Simulation summary

crystal, system, functional, Seebeck coefficient at 900 K (doping 1e+18 per cm³) [μV/K], Seebeck coefficient at 900 K (doping 1e+19 per cm³) [μV/K], Seebeck coefficient at 900 K (doping 1e+20 per cm³) [μV/K], Seebeck coefficient at 900 K (doping 1e+21 per cm³) [μV/K]
NaScSi2O6 pyroxene, holes, HSE06 + spin-orbit coupling, 801, 603, 406, 220